Calculated properties

## orthorhombic UO$_2$Cl$_2$ (Pnma)
r²SCAN results
dimensionless Fröhlich hole–phonon coupling constant: 3.18
binding energy E$_{pol}$ of a hole polaron: 126 meV
mean LO phonon frequency ω$_{LO}$: 37 meV

## hexagonal GeSb$_2$Te$_4$ (R$\bar{3}$m)
r2SCAN+rVV10 and r2SCAN results
dimensionless Fröhlich hole–phonon coupling constant: 0.221
binding energy E$_{pol}$ of a hole polaron: 2.9 meV
polaron mass for holes: 0.069 m0
mean LO phonon frequency ω$_{LO}$: 14 meV